Crystal; Symmetry; Functional; Unit cell volume [Å³]; Number of formula units Z
tetragonal IrRu3WSi5; P4mm; DFT-r2SCAN; 128.5; 1